First-principles data

When orthorhombic Ir₃Mg (Cmmm) (in the Ir₃Zn lattice) is calculated with HSE06 hybrid DFT, the density of states within about 0.2 eV of the Fermi level is 0.537 states/eV per atom and the mean Fermi velocity is 6.481 10⁵ m/s.